Computed values

Within DFT-r2SCAN, Mg3Cd3SeSTe4 in #8 is found to have an average nearest-neighbor distance around Mg (CN = 4) of 2.674 Å.